Computed values

## MnAl (space group Pm-3m)
PBEsol+U results
conventional cell volume: 24.75 Å³
number of formula units Z: 1
volume per atom: 12.37 Å³

## Zr2FeAu3 (space group R-3m)
optB88-vdW results
remark: doubtful
unit cell volume (hexagonal axes): 326.3 Å³
number of atoms in the cell: 18

## NbTiReWS8 (space group Pmm2)
DFT-LDA results
unit-cell volume (12 atoms): 206.7 Å³

## Cs2RbMg3H9 (space group R-3m)
GGA-PBEsol results
unit cell volume (hexagonal axes, Z = 3): 701.9 Å³

## Si6Sn5 (space group C2/c)
PET-OMat-S (machine-learned potential) results
cell volume: 984.8 Å³
number of atoms in the cell: 44
volume per atom: 22.38 Å³

## WMn (space group Pm-3m)
GGA-PBEsol results
remark: not the ground state
conventional cell volume (2 atoms): 26.22 Å³

## K2TlSeS (space group P2_1/m)
r2SCAN+rVV10 results
unit cell volume: 313.5 Å³
number of atoms in the cell: 10

## PbF4 (space group I41/a)
GGA-PBE results
unit cell volume: 756.4 Å³
number of atoms in the cell: 40

## MgAg2In (space group P4/mmm)
r²SCAN results
conventional cell volume (Z = 1): 76.08 Å³

## Lu2Ni2O7 (space group Fd-3m)
HISS results
volume of the conventional unit cell (88 atoms): 891.6 Å³

## Sr2CaCrO6 (space group P2_1/c)
r2SCAN+U results
cell volume V (Z = 2): 259.4 Å³
volume per atom: 12.97 Å³

## Ti2MoPt (space group P4/mmm)
r²SCAN results
unit cell volume: 62.36 Å³
number of formula units Z: 1

## Cs2B2ZrO6 (space group R-3m)
r²SCAN results
cell volume V (hexagonal axes, 33 atoms): 525.3 Å³
volume per atom: 15.92 Å³

## Pt4S3Se3Te2 (space group Pm)
GGA-PBEsol results
unit cell volume: 246.2 Å³
number of atoms in the cell: 12

## InGaSTe (space group P-3m1)
rVV10 results
unit cell volume: 234.3 Å³
number of formula units Z: 2

## WAl3 (space group I4/mmm)
GGA-PBEsol results
volume of the conventional unit cell (8 atoms): 119.4 Å³

## LaAu2GeSb (space group P4/nmm)
MACE-MPA-0 (machine-learned potential) results
unit-cell volume: 236.7 Å³
number of formula units Z: 2

## Ti2SSe3 (space group Pmm2)
rVV10 results
unit cell volume (12 atoms): 264.8 Å³

## MgCd3O4 (space group Pm-3m)
PBE+D3(BJ) results
unit cell volume: 100.9 Å³
number of formula units Z: 1

## Pb5S2Se2Te (space group C2/m)
GGA-PBEsol results
unit cell volume: 563.9 Å³
number of formula units Z: 2
volume per atom: 28.20 Å³

## W2AlC (space group P6_3/mmc)
r²SCAN results
volume of the conventional unit cell (8 atoms): 105.4 Å³

## Mg2GeSe4 (space group I-4)
r2SCAN+rVV10 results
unit cell volume: 360.8 Å³
number of formula units Z: 2

## SrSbVO5 (space group P-1)
r²SCAN results
unit cell volume: 251.7 Å³
number of formula units Z: 2
volume per atom: 15.73 Å³

## Y2Sc3N5 (space group R-3m)
GGA-PBEsol results
cell volume V (hexagonal axes, 30 atoms): 372.4 Å³
volume per atom: 12.41 Å³